compound & space group & system & functional & remark & result \\
\hline
tetragonal Bi2NbSi2Zr & P4mm & - & PBEsol+DMFT & - & electronic heat capacity coefficient γ 4.320 mJ/(mol K²) \\
cubic AuInMnPd & F-43m & - & r2SCAN & - & energy above hull 49 meV/atom; cohesive energy 3.70 eV/atom; states at Fermi level 0.36 per eV per atom; unenhanced Sommerfeld coefficient 3.36 mJ/(mol K²); density 11.52 g/cm³; formation energy with spin-orbit coupling -0.417 eV/atom \\
AgBi & P63/mmc & - & r2SCAN+rVV10 & - & energy above hull 115 meV/atom; cohesive energy 2.74 eV/atom; states at Fermi level 0.42 per eV per atom; unenhanced Sommerfeld coefficient 1.98 mJ/(mol K²); density 10.46 g/cm³; formation energy with spin-orbit coupling 0.125 eV/atom \\
ScAg2Ga2 & R-3m & - & r2SCAN & - & energy above hull 132 meV/atom; cohesive energy 3.33 eV/atom; states at Fermi level 0.31 per eV per atom; unenhanced Sommerfeld coefficient 3.60 mJ/(mol K²); density 7.49 g/cm³ \\
orthorhombic Au3La2Si & Fmmm & - & r2SCAN & - & energy above hull 15 meV/atom; cohesive energy 4.70 eV/atom; states at Fermi level 0.56 per eV per atom; unenhanced Sommerfeld coefficient 7.98 mJ/(mol K²); density 10.4 g/cm³; formation energy with spin-orbit coupling -0.922 eV/atom \\
cubic AuInPdZn & F-43m & - & r2SCAN & - & energy above hull 85 meV/atom; cohesive energy 3.20 eV/atom; states at Fermi level 0.27 per eV per atom; unenhanced Sommerfeld coefficient 2.56 mJ/(mol K²); density 12.05 g/cm³; formation energy with spin-orbit coupling -0.357 eV/atom \\
orthorhombic Co6MoTi & Pmm2 & - & r2SCAN & - & energy above hull 95 meV/atom; cohesive energy 4.84 eV/atom; states at Fermi level 0.80 per eV per atom; unenhanced Sommerfeld coefficient 15.12 mJ/(mol K²); density 8.69 g/cm³ \\
rhombohedral C3Nb2TaTi & R3m & - & PBEsol+DMFT & - & electronic heat capacity coefficient γ 9.205 mJ/(mol K²) \\
La2Mo2C3 & C2/m & - & r2SCAN & - & energy above hull 22 meV/atom; cohesive energy 6.26 eV/atom; states at Fermi level 0.32 per eV per atom; unenhanced Sommerfeld coefficient 5.32 mJ/(mol K²); density 7.26 g/cm³ \\
rhombohedral Ge2Se3 & R-3m & - & r2SCAN+rVV10 & - & vibrational entropy (50 K) 24.5 J/(mol K); vibrational entropy (100 K) 73.5 J/(mol K); vibrational entropy (200 K) 146.5 J/(mol K); vibrational entropy (298 K) 193.5 J/(mol K); vibrational entropy (600 K) 279.0 J/(mol K); vibrational entropy (1000 K) 342.0 J/(mol K) \\
TlNi3O6 & C2/m & (010) surface, 4.2 Å film & PBEsol+DMFT & - & electronic heat capacity coefficient γ 20.80 mJ/(mol K²) \\
cubic In7Sr11 & Fm-3m & - & r2SCAN & - & isochoric heat capacity (50 K) 292 J/(mol K); isochoric heat capacity (100 K) 398 J/(mol K); isochoric heat capacity (200 K) 436 J/(mol K); isochoric heat capacity (298 K) 443 J/(mol K); isochoric heat capacity (600 K) 448 J/(mol K); isochoric heat capacity (1000 K) 448 J/(mol K) \\
monoclinic S5SeY5 & C2/m & - & r2SCAN & - & energy above hull 33 meV/atom; cohesive energy 5.74 eV/atom; states at Fermi level 0.30 per eV per atom; unenhanced Sommerfeld coefficient 7.9 mJ/(mol K²); density 4.40 g/cm³ \\
tetragonal Ba2O4Sc & I4/mmm & - & r2SCAN & - & energy above hull 57 meV/atom; cohesive energy 5.78 eV/atom; states at Fermi level 0.62 per eV per atom; unenhanced Sommerfeld coefficient 10.29 mJ/(mol K²); density 5.48 g/cm³ \\
tetragonal CoRuSc2 & P4/mmm & - & r2SCAN & - & lowest optical phonon at the zone centre (negative if imaginary) 149.8 cm⁻¹; mean linear thermal expansion coefficient at 300 K 8.742 10⁻⁶/K; thermal expansion coefficient across the c axis at 300 K 8.672 10⁻⁶/K; thermal expansion coefficient along the c axis at 300 K 8.883 10⁻⁶/K; mean Grüneisen parameter at 300 K 1.470; heat capacity at constant pressure at 300 K 94.96 J/(mol K) \\
Sc5IrPd4 & P4/mmm & - & r2SCAN & - & energy above hull 9 meV/atom; cohesive energy 5.32 eV/atom; states at Fermi level 0.56 per eV per atom; unenhanced Sommerfeld coefficient 13.2 mJ/(mol K²); density 7.95 g/cm³; formation energy with spin-orbit coupling -0.946 eV/atom \\
C15 Laves phase TaV2 & - & - & r2SCAN & - & isochoric heat capacity (50 K) 15.9 J/(mol K); isochoric heat capacity (100 K) 42.9 J/(mol K); isochoric heat capacity (200 K) 63.6 J/(mol K); isochoric heat capacity (298 K) 69.3 J/(mol K); isochoric heat capacity (600 K) 73.5 J/(mol K); isochoric heat capacity (1000 K) 74.4 J/(mol K) \\
orthorhombic CrNi2S4 & Imma & - & r2SCAN & - & energy above hull 20 meV/atom; cohesive energy 4.19 eV/atom; states at Fermi level 0.36 per eV per atom; unenhanced Sommerfeld coefficient 5.95 mJ/(mol K²); density 4.43 g/cm³ \\
cubic Al7Pt4Sn & P-43m & - & PBEsol & - & mean linear thermal expansion coefficient at 300 K 8.559 10⁻⁶/K; mean Grüneisen parameter at 300 K 1.627; heat capacity at constant pressure at 300 K 281.4 J/(mol K); entropy at 298.15 K 369.2 J/(mol K) \\
(Al2O3)0.67(Y2O3)0.33 glass & - & - & r2SCAN+rVV10 & a learned potential made the glass & vibrational entropy at 300 K 1.94 k_B per atom; zero-point energy 80.8 meV/atom \\
hexagonal AgSiY & P-62m & - & r2SCAN & - & energy above hull 0.0 meV/atom; cohesive energy 4.53 eV/atom; states at Fermi level 0.13 per eV per atom; unenhanced Sommerfeld coefficient 0.93 mJ/(mol K²); density 6.22 g/cm³ \\
orthorhombic AgAsCaO4 & Cmcm & - & r2SCAN & - & vibrational entropy (50 K) 20.3 J/(mol K); vibrational entropy (100 K) 56.0 J/(mol K); vibrational entropy (200 K) 120.4 J/(mol K); vibrational entropy (298 K) 170.8 J/(mol K); vibrational entropy (600 K) 275.8 J/(mol K); vibrational entropy (1000 K) 360.5 J/(mol K) \\
hexagonal RuSc3Te2Zr3 & P-62m & - & r2SCAN & - & energy above hull 38 meV/atom; cohesive energy 5.18 eV/atom; states at Fermi level 0.89 per eV per atom; unenhanced Sommerfeld coefficient 18.90 mJ/(mol K²); density 6.41 g/cm³; formation energy with spin-orbit coupling -0.728 eV/atom \\
tetragonal InOSc2Y & P4/mmm & - & r2SCAN & - & energy above hull 35 meV/atom; cohesive energy 5.06 eV/atom; states at Fermi level 0.72 per eV per atom; unenhanced Sommerfeld coefficient 8.45 mJ/(mol K²); density 5.43 g/cm³ \\
monoclinic ordered SrAg3In0.5Ga0.5 & C2/m & - & r2SCAN & - & energy above hull 103 meV/atom; cohesive energy 2.79 eV/atom; states at Fermi level 0.31 per eV per atom; unenhanced Sommerfeld coefficient 3.65 mJ/(mol K²); density 6.77 g/cm³ \\
rhombohedral B2BaO6Rh & R-3 & - & r2SCAN & - & isochoric heat capacity (50 K) 31 J/(mol K); isochoric heat capacity (100 K) 71 J/(mol K); isochoric heat capacity (200 K) 126 J/(mol K); isochoric heat capacity (298 K) 162 J/(mol K); isochoric heat capacity (600 K) 214 J/(mol K); isochoric heat capacity (1000 K) 234 J/(mol K) \\
monoclinic C4O3Zr8 & C2/m & - & r2SCAN & - & energy above hull 50 meV/atom; cohesive energy 7.35 eV/atom; states at Fermi level 0.34 per eV per atom; unenhanced Sommerfeld coefficient 12.0 mJ/(mol K²); density 6.80 g/cm³ \\
orthorhombic SSe2Ta & Cmcm & - & r2SCAN+rVV10 & - & energy above hull 91 meV/atom; cohesive energy 4.95 eV/atom; states at Fermi level 0.37 per eV per atom; unenhanced Sommerfeld coefficient 3.52 mJ/(mol K²); density 7.40 g/cm³; formation energy with spin-orbit coupling -0.742 eV/atom \\
monoclinic BaCu6STe6 & P2 & - & r2SCAN & - & energy above hull 21 meV/atom; cohesive energy 3.40 eV/atom; states at Fermi level 0.03 per eV per atom; unenhanced Sommerfeld coefficient 1.1 mJ/(mol K²); density 6.56 g/cm³; formation energy with spin-orbit coupling -0.399 eV/atom \\
orthorhombic La2Se4Y & Cmcm & - & r2SCAN+rVV10 & - & energy above hull 108 meV/atom; cohesive energy 5.55 eV/atom; states at Fermi level 0.41 per eV per atom; unenhanced Sommerfeld coefficient 6.79 mJ/(mol K²); density 5.59 g/cm³ \\
hexagonal Ag3Ga & P-6m2 & - & PET-OMAD-S (machine-learned potential) & - & lowest optical phonon at the zone centre (negative if imaginary) 47.16 cm⁻¹; mean linear thermal expansion coefficient at 300 K 17.44 10⁻⁶/K; thermal expansion coefficient across the c axis at 300 K -3.763 10⁻⁶/K; thermal expansion coefficient along the c axis at 300 K 59.86 10⁻⁶/K; mean Grüneisen parameter at 300 K 2.189; heat capacity at constant pressure at 300 K 100.80 J/(mol K) \\
Ca2Cr2N3 & C2/m & - & PBEsol+DMFT & - & electronic heat capacity coefficient γ 14.154 mJ/(mol K²) \\